r2SCAN-L predicts that a neutral germanium-on-tin antisite (site 4 of 5) in Sn₅Ge₂Si₅ (P3m1, trigonal) (36-atom host supercell) has a near-Fermi-level density of states (DOS, window half-width ≈ 0.4 eV) of 0.075 states/eV per atom.
GGA-PBEsol gives substitutional copper on the palladium site (next to 4 Fe and 8 Ni) in MnFePd₂Ni₄ intermetallic (P4/mmm, tetragonal) (12.5% Cu-doped, under +0.5% (001) epitaxial strain) a near-Fermi-level density of states (DOS, window half-width ≈ 0.4 eV) of 0.815 states/eV per atom, a net spin magnetization integrated over the cell of 37.64 μ_B and a largest atomic spin magnetic moment of 3.474 μ_B.
vdW-DF3-opt1 gives substitutional germanium on the copper site in infinite-layer SrCuO₂ (sublattice concentration 1/8) a near-Fermi-level density of states (DOS, window half-width ≈ 0.4 eV) of 0.142 states/eV per atom.
r²SCAN gives the platinum fluoride PtF₃ (P321, trigonal) a near-Fermi-level density of states (DOS, window half-width ≈ 0.4 eV) of 0.368 states/eV per atom.
BEEF-vdW predicts that Co₂Ag₅Al intermetallic (P4mm, tetragonal) has a near-Fermi-level density of states (DOS, window half-width ≈ 0.4 eV) of 0.710 states/eV per atom, a degree of spin polarisation around EF of -36.03 % and a largest atomic spin magnetic moment of 1.803 μ_B.
GGA-PBEsol gives FeGa2Al6 (P-62m) (spins up-up-down) a near-Fermi-level density of states (DOS, window half-width ≈ 0.4 eV) of 0.340 states/eV per atom, a degree of spin polarisation around EF of 0.10 %, a largest atomic spin magnetic moment of 0.469 μ_B and an energy relative to the FM-initialized state of -2.967 meV per Fe atom.
GGA-PBEsol gives Pd3Pt3Al8 (P2/m) a near-Fermi-level density of states (DOS, window half-width ≈ 0.4 eV) of 0.269 states/eV per atom.
rVV10 gives a neutral Zr-on-Ti antisite in ZrTiTe4 (P2/m) (24-atom cell) a near-Fermi-level density of states (DOS, window half-width ≈ 0.4 eV) of 0.460 states/eV per atom.
GGA-PBEsol predicts that Ge₇C (Pmm2, orthorhombic) has a near-Fermi-level density of states (DOS, window half-width ≈ 0.4 eV) of 0.091 states/eV per atom, a modulus of rigidity (Hill average) of 55.42 GPa, a modulus of elasticity (Hill average) of 135.2 GPa, a Poisson's ratio νH in the Hill approximation of 0.220 and a Vickers hardness (empirical model) of 8.369 GPa.
GGA-PBEsol predicts that substitutional iron on the rhodium site (14-fold site) in Sc₃RhPt₃ intermetallic (R-3, rhombohedral) (sublattice concentration 1/4) has a near-Fermi-level density of states (DOS, window half-width ≈ 0.4 eV) of 0.641 states/eV per atom, a degree of spin polarisation around EF of -13.84 %, a net spin magnetization integrated over the cell of 3.434 μ_B and a largest atomic spin magnetic moment of 3.105 μ_B.
r2SCAN+rVV10 predicts that a neutral aluminum-site vacancy (next to 6 Al, 2 Co, 2 Ir and 4 Ni) in IrCoNiAl₃ intermetallic (Amm2, orthorhombic) (24-atom host supercell) has a near-Fermi-level density of states (DOS, window half-width ≈ 0.4 eV) of 0.318 states/eV per atom, a degree of spin polarisation around EF of 23.14 %, a net spin magnetization integrated over the cell of 3.159 μ_B and a largest atomic spin magnetic moment of 0.995 μ_B.
r²SCAN predicts that Ni₆Cu₅Al intermetallic (Immm, orthorhombic) has a near-Fermi-level density of states (DOS, window half-width ≈ 0.4 eV) of 1.025 states/eV per atom.
HSE gives a neutral gold-site vacancy (13-fold site) in MgAu₈Al₂ intermetallic (P-1, triclinic) (33-atom host supercell) a near-Fermi-level density of states (DOS, window half-width ≈ 0.4 eV) of 0.218 states/eV per atom.
HSE predicts that a neutral platinum-site vacancy in calcium platinum germanide Ca₂PtGe₂ (C2/m, monoclinic) (30-atom host supercell) has a near-Fermi-level density of states (DOS, window half-width ≈ 0.4 eV) of 0.321 states/eV per atom.
DFT-LDA predicts that TiIr2 (I41/amd) (on the lattice of TiCo2) has a near-Fermi-level density of states (DOS, window half-width ≈ 0.4 eV) of 0.477 states/eV per atom.
r2SCAN+D3(BJ)-ATM+SOC gives substitutional chlorine on the oxygen site (site 3 of 3) in Ag₉Ge₂O₈I (C2/m, monoclinic) (sublattice concentration 1/16) a near-Fermi-level density of states (DOS, window half-width ≈ 0.4 eV) of 0.054 states/eV per atom.
HSEsol predicts that BaSr2ZrAl2O9 (P-3m1) has a near-Fermi-level density of states (DOS, window half-width ≈ 0.4 eV) of 0.450 states/eV per atom and a largest normal-mode wavenumber at the simulation cell's Brillouin-zone center of 802.6 cm⁻¹.
HSE predicts that the hafnium tantalum niobium carbide Hf₃Ta₂NbC₆ (P-3m1, trigonal) (with the lattice vectors of Ti₃Ta₂NbC₆) has a near-Fermi-level density of states (DOS, window half-width ≈ 0.4 eV) of 0.214 states/eV per atom.
r2SCAN+D3(BJ) predicts that Hf₃SnSe₃Te₅ (P3m1, trigonal) (pressurized to 3 GPa) has a near-Fermi-level density of states (DOS, window half-width ≈ 0.4 eV) of 0.196 states/eV per atom.
GGA-PBEsol gives Sc₂Ti₂MoAl₃ intermetallic (F222, orthorhombic) (remark: doubtful: the average over energy may be far from the value at the Fermi level itself, and can even change the other way) a near-Fermi-level density of states (DOS, window half-width ≈ 0.4 eV) of 0.550 states/eV per atom.
rSCAN predicts that the rhenium boride ReB (I4₁/amd, tetragonal) has a near-Fermi-level density of states (DOS, window half-width ≈ 0.4 eV) of 0.438 states/eV per atom.
WC gives the niobium molybdenum oxide Nb₂MoO₈ (C2/m, monoclinic) a near-Fermi-level density of states (DOS, window half-width ≈ 0.4 eV) of 0.180 states/eV per atom.
GGA-PBEsol predicts that LuPt5As (P4/mmm) has a near-Fermi-level density of states (DOS, window half-width ≈ 0.4 eV) of 0.259 states/eV per atom.
rSCAN predicts that TiNbBi intermetallic (P4/nmm, tetragonal) (remark: doubtful: the average over energy may be far from the value at the Fermi level itself, and can even change the other way) has a near-Fermi-level density of states (DOS, window half-width ≈ 0.4 eV) of 0.626 states/eV per atom.